First-principles data

## Pd₂HfMg (Fm3̄m, cubic), under biaxial strain of +3% in the (111) plane
HSE12+SOC results
calculated band gap: 0.0 eV

## InAgI₄ (P2/c, monoclinic)
r2SCAN+rVV10 results
magnetic moment: 0.0 μB/atom

## Pd₆RhV₂ (C2/m, monoclinic)
r2SCAN meta-GGA results
mean Bader basin volume (V): 10.0 Å³
mean Bader basin volume (Rh): 15.6 Å³
mean Bader basin volume (Pd): 15.7 Å³

## cubic YNiBi(100)/tetragonal BiOI(001) junction
r2SCAN+rVV10 results
work of separation: 0.70 J/m²
shortest distance across: 2.64 Å

## Ba₃B₆O₁₃H₂ (Pc, monoclinic)
r2SCAN meta-GGA results
elastic constant (C44): 33.5 GPa
elastic constant (C55): 38.1 GPa
elastic constant (C66): 33.0 GPa
elastic constant (C15): 0.2 GPa
elastic constant (C25): 10.2 GPa
elastic constant (C35): 5.1 GPa

## ordered MnGe₀.₂₅Si₀.₇₅ (Pm, monoclinic), (011) surface
r2SCAN meta-GGA results
surface energy: 1.4 J/m2

## bismuth tellurium chloride (P6₃mc, hexagonal)
r2SCAN+rVV10 results
highest phonon frequency: 196 cm-1
mean phonon frequency: 102 cm-1
Debye temperature of the mean phonon frequency: 196 K
widest phonon gap: 9 cm-1
zero point energy: 19.0 meV/atom
isochoric specific heat at 298 K: 0.196 J/(g K)

## amorphous Fe59B24Ta17
r2SCAN meta-GGA results
remark: a learned potential made the glass
density: 9.781 g/cm³
mean coordination: 12.1
mean bond length: 2.517 Å
formation energy: -0.0163 eV/atom

## HgMgC₄N₄S₄ (I4̄, tetragonal)
DFT (PBEsol) results
bulk modulus: 5 GPa

## RhFrF₆ (R3̄, rhombohedral)
DFT (PBEsol) results
bulk modulus: 9 GPa

## hafnon (hafnium(IV) silicate), Y_Hf–N_O center
PBE0 results
remark: N_O–Y_Hf(+4) may not be converged; the host may rearrange around N_O–Y_Hf(+4); N_O(+5) may not be converged; the host may rearrange around N_O(+5)
binding energy (positive if they attract) (N_O(+5) + Y_Hf(-1) → N_O–Y_Hf(+4)): 1.72 eV

## Fd-3m La2Zr2O7(110) on P63mc MgTe(11-20)
r2SCAN+rVV10 results
work of separation: 0.63 J/m²
shortest distance across: 1.91 Å
interface dipole: -1.42 eV